Simulation summary

We ran r²SCAN on orthorhombic Cu3SeTe2 in Imm2 and found that its formation enthalpy is -0.10 eV/atom.

We ran r2SCAN + spin-orbit coupling on CB electrons in triclinic In2O5P in P-1 and found that its thermoelectric power (TEP) at 600 K with doping of 1e+18 per cubic centimetre is -580 μV K⁻¹, its thermoelectric power (TEP) at 600 K with doping of 1e+19 per cubic centimetre is -383 μV K⁻¹, its thermoelectric power (TEP) at 600 K with doping of 1e+20 per cubic centimetre is -196 μV K⁻¹ and its thermoelectric power (TEP) at 600 K with doping of 1e+21 per cubic centimetre is -57 μV K⁻¹.

We ran r2SCAN + spin-orbit coupling on monoclinic Ba2O10P2U in C2/m and found that its valence-band spin splitting is 0.00 meV, its spin-splitting coefficient αVB is 0.00 eV Å, its SOC-induced conduction-band spin splitting is 0.00 meV and its conduction-band spin-splitting constant α is 0.00 eV Å.

When Rb3LaP2S8 in P21 is calculated with r2SCAN+rVV10, the average Bader charge of Rb is 0.84 e, the average Bader charge of La is 1.95 e, the average Bader charge of P is 1.63 e and the average Bader charge of S is -0.97 e.

We ran r²SCAN on rhombohedral Al2MgY4 in R-3m and found that its formation enthalpy is -0.24 eV/atom.

When tetragonal FeNiPdPt in I-4m2 is calculated with r2SCAN + spin-orbit coupling, the spin magnetization is 1.06 T.

When tetragonal BiFeO4 in I41/a is calculated with r2SCAN+U, the density of states effective mass for electrons is 0.19 m_e, the effective density of states in the conduction band at 300 K is 2e+18 cm^-3, the E(next same-spin CB) − E(lowest CB) is 1.56 eV, the effective mass of a hole (m*h) is 5.6 m_e, the hole density-of-states effective mass is 12 m_e and the valence band effective density of states Nv at 300 K is 1.1e+21 cm^-3.

We ran r2SCAN+rVV10 on ML Bi2Se3 on a NiSi2(111) electrode and found that its work per unit area to rigidly separate the interface is 0.560 J/m2, its interlayer distance is 2.57 Å, its WF of the contact is 4.412 eV and its vacuum level shift on adding the 2D layer is 0.235 eV.

When CaAs2S4 in P1 is calculated with r2SCAN+rVV10, the energy above hull (E_hull) is 77 meV per atom, the E_coh per atom is 3.70 eV/atom and the ρ_calc is 3.21 g/cc.

We ran r2SCAN+rVV10 on TlBiS2(0001) (R-3m) on top of PbTe(111) (Fm-3m) and found that its work of separation is 0.52 J/m2, its d_min (film–substrate) is 2.88 Å and its interface dipole barrier is -0.13 eV.

When orthorhombic Ga2Se2Zr5 in Cmce is calculated with r²SCAN, the ρλ along the worst axis is 45.5 ×10⁻¹⁶ Ω m².

When monoclinic ErNaO2 in C2/c (300 K) is calculated with r²SCAN, the κ_lat is 5.6 W/m-K, the phonon thermal conductivity of the isotopically pure crystal is 5.6 W/m-K, the lattice thermal conductivity of a polycrystal with 100 nm grains is 3.6 W/m-K, the lattice contribution to the thermal diffusivity is 2.1 mm²/s, the isochoric heat capacity Cv is 2.65 MJ/(m³ K) and the heat-capacity-weighted phonon–phonon linewidth in per cent of frequency is 2.0.

We ran GFN1-xTB (tight binding) on hexagonal Mo3Se8W in P-6m2 (ε_[11-20] = -0.75%, uniaxial) (remark: doubtful: it relaxed to a cell whose proportions differ from the given one's by over 8%) and found that its softest optical mode frequency at q = 0 (negative if unstable) is 12.14 cm^-1.

When triclinic C2H7GdO8S(01-1) in P-1 (H (out of HO) termination above H (out of GdC2H2O2), O, O, H, H, H, GdC2HO2 (out of GdC2H2O2), O (out of HO) and O, from the bulk band edges) is calculated with r2SCAN+rVV10, the conduction band minimum below the vacuum level is 1.77 eV.

We ran r²SCAN on rhombohedral Al2CoCr3S8 in R3m and found that its E(VB) − E(VB−1) in the spin channel of the valence-band maximum is 0.39 eV.

We ran r2SCAN+rVV10 on orthorhombic As4Sr5 in Cmce and found that its energy above hull (E_hull) is 0.0 meV per atom, its E_coh per atom is 3.80 eV/atom and its ρ_calc is 4.61 g/cc.